formula, symmetry, method, result
Ta4SiP, P4/mcc, DFT (r2SCAN), "electrons per atom (filled shells, Ta 5d) 4.1; band centre from the Fermi level (filled shells, Ta 5d) -2.83 eV; electrons per atom (filled shells, Si 3p) 2.9; band centre from the Fermi level (filled shells, Si 3p) -4.66 eV; electrons per atom (filled shells, P 3p) 3.4; band centre from the Fermi level (filled shells, P 3p) -5.95 eV"
ordered Cd0.5Zn0.5O, Pmn21, DFT (r2SCAN), elastic constant (C44) 46.0 GPa; elastic constant (C55) 40.6 GPa; elastic constant (C66) 13.1 GPa